DFT results

- MgZr12Al3 in P4/mmm: DFT-r2SCAN volume of the conventional unit cell 341.1 Å³, number of formula units Z 1
- SrMgBi2 in I4/mmm: DFT-r2SCAN volume of the conventional unit cell (16 atoms) 514.7 Å³